revTPSS run on ReIr2Al4 (I4_1/amd, no. 141) finished: cell volume (Z = 8) = 765.5 Å³
DFT (r2SCAN) run on GdSn3 (Pm-3m) finished: cell volume (4 atoms) = 104.1 Å³
r²SCAN+rVV10 run on Au2SbAsTe2 (P1, no. 1) finished: cell volume = 158.0 Å³, number of atoms in the cell = 6, volume per atom = 26.33 Å³
PET-OMat-S (machine-learned potential) run on MgFe2O3 (I4/mmm) finished: cell volume (12 atoms) = 123.7 Å³, volume per atom = 10.31 Å³
DFT (LDA) run on BaAg2Ga3 (P6/mmm) finished: cell volume (6 atoms) = 121.4 Å³
r²SCAN+U run on NdNiO3 (Pnma) finished: cell volume = 223.0 Å³, number of atoms in the cell = 20
DFT (r2SCAN) run on MnCo4Sn6 (Cm) finished: cell volume (22 atoms) = 400.8 Å³
r²SCAN+rVV10 run on LiGeSiN3 (Cc, no. 9) finished: cell volume = 242.6 Å³, number of formula units Z = 4